MgZrO3 (R-3), holes | HSE06 + SOC | absolute Seebeck coefficient S(T = 300 K) at doping level N = 1e+18 cm⁻³ 820 μV/K | absolute Seebeck coefficient S(T = 300 K) at doping level N = 1e+19 cm⁻³ 622 μV/K | absolute Seebeck coefficient S(T = 300 K) at doping level N = 1e+20 cm⁻³ 423 μV/K | absolute Seebeck coefficient S(T = 300 K) at doping level N = 1e+21 cm⁻³ 224 μV/K
trigonal InGeTaO₆ (P3̄1c, no. 163), positive charge carriers (holes) | r2SCAN + SOC | absolute Seebeck coefficient S(T = 300 K) at doping level N = 1e+18 cm⁻³ 782 μV/K | absolute Seebeck coefficient S(T = 300 K) at doping level N = 1e+19 cm⁻³ 584 μV/K | absolute Seebeck coefficient S(T = 300 K) at doping level N = 1e+20 cm⁻³ 386 μV/K | absolute Seebeck coefficient S(T = 300 K) at doping level N = 1e+21 cm⁻³ 198 μV/K
CdI2-type ZrTe₂, electron carriers | HSE06 + SOC | absolute Seebeck coefficient S(T = 300 K) at doping level N = 1e+18 cm⁻³ -16 μV/K | absolute Seebeck coefficient S(T = 300 K) at doping level N = 1e+19 cm⁻³ -16 μV/K | absolute Seebeck coefficient S(T = 300 K) at doping level N = 1e+20 cm⁻³ -18 μV/K | absolute Seebeck coefficient S(T = 300 K) at doping level N = 1e+21 cm⁻³ -27 μV/K
monoclinic Ag₂PbO₂ (C2/c, no. 15), positive charge carriers (holes) | HSE06 + SOC | absolute Seebeck coefficient S(T = 300 K) at doping level N = 1e+18 cm⁻³ 632 μV/K | absolute Seebeck coefficient S(T = 300 K) at doping level N = 1e+19 cm⁻³ 434 μV/K | absolute Seebeck coefficient S(T = 300 K) at doping level N = 1e+20 cm⁻³ 240 μV/K | absolute Seebeck coefficient S(T = 300 K) at doping level N = 1e+21 cm⁻³ 72 μV/K
β-BiB3O6 (P21/c), electrons | HSE06 + SOC (remark: The electrons are so heavy that they may hop rather than move in bands, which the calculation assumes) | absolute Seebeck coefficient S(T = 300 K) at doping level N = 1e+18 cm⁻³ -753 μV/K | absolute Seebeck coefficient S(T = 300 K) at doping level N = 1e+19 cm⁻³ -555 μV/K | absolute Seebeck coefficient S(T = 300 K) at doping level N = 1e+20 cm⁻³ -356 μV/K | absolute Seebeck coefficient S(T = 300 K) at doping level N = 1e+21 cm⁻³ -156 μV/K
K3SiF7 (P4/mbm), electrons | HSE06 + SOC | absolute Seebeck coefficient S(T = 300 K) at doping level N = 1e+18 cm⁻³ -416 μV/K | absolute Seebeck coefficient S(T = 300 K) at doping level N = 1e+19 cm⁻³ -224 μV/K | absolute Seebeck coefficient S(T = 300 K) at doping level N = 1e+20 cm⁻³ -73 μV/K
monoclinic V₂O₃(SeO₄)₂ (C2/c, no. 15), electron carriers | HSE06 + SOC | absolute Seebeck coefficient S(T = 300 K) at doping level N = 1e+18 cm⁻³ -630 μV/K | absolute Seebeck coefficient S(T = 300 K) at doping level N = 1e+19 cm⁻³ -433 μV/K | absolute Seebeck coefficient S(T = 300 K) at doping level N = 1e+20 cm⁻³ -243 μV/K | absolute Seebeck coefficient S(T = 300 K) at doping level N = 1e+21 cm⁻³ -92 μV/K
orthorhombic PbZrO₃ (Imma, no. 74), electron carriers | HSE06 + SOC | absolute Seebeck coefficient S(T = 300 K) at doping level N = 1e+18 cm⁻³ -365 μV/K | absolute Seebeck coefficient S(T = 300 K) at doping level N = 1e+19 cm⁻³ -179 μV/K | absolute Seebeck coefficient S(T = 300 K) at doping level N = 1e+20 cm⁻³ -52 μV/K
rhombohedral Cu₃NbSeS₃ (R3m, no. 160), positive charge carriers (holes) | r2SCAN + SOC | absolute Seebeck coefficient S(T = 300 K) at doping level N = 1e+18 cm⁻³ 569 μV/K | absolute Seebeck coefficient S(T = 300 K) at doping level N = 1e+19 cm⁻³ 373 μV/K | absolute Seebeck coefficient S(T = 300 K) at doping level N = 1e+20 cm⁻³ 194 μV/K | absolute Seebeck coefficient S(T = 300 K) at doping level N = 1e+21 cm⁻³ 73 μV/K
tetragonal K₂HgO₂ (I4/mmm, no. 139), positive charge carriers (holes) | r2SCAN + SOC | absolute Seebeck coefficient S(T = 300 K) at doping level N = 1e+18 cm⁻³ 670 μV/K | absolute Seebeck coefficient S(T = 300 K) at doping level N = 1e+19 cm⁻³ 472 μV/K | absolute Seebeck coefficient S(T = 300 K) at doping level N = 1e+20 cm⁻³ 277 μV/K | absolute Seebeck coefficient S(T = 300 K) at doping level N = 1e+21 cm⁻³ 109 μV/K
tetragonal Th₂AlH₄ (I4/mcm, no. 140), electron carriers | HSE06 + SOC | absolute Seebeck coefficient S(T = 300 K) at doping level N = 1e+18 cm⁻³ 4 μV/K | absolute Seebeck coefficient S(T = 300 K) at doping level N = 1e+19 cm⁻³ 4 μV/K | absolute Seebeck coefficient S(T = 300 K) at doping level N = 1e+20 cm⁻³ 4 μV/K | absolute Seebeck coefficient S(T = 300 K) at doping level N = 1e+21 cm⁻³ 3 μV/K
rhombohedral LiCa₃SbO₆ (R3̄c, no. 167), positive charge carriers (holes) | r2SCAN + SOC | absolute Seebeck coefficient S(T = 300 K) at doping level N = 1e+18 cm⁻³ 761 μV/K | absolute Seebeck coefficient S(T = 300 K) at doping level N = 1e+19 cm⁻³ 562 μV/K | absolute Seebeck coefficient S(T = 300 K) at doping level N = 1e+20 cm⁻³ 365 μV/K | absolute Seebeck coefficient S(T = 300 K) at doping level N = 1e+21 cm⁻³ 177 μV/K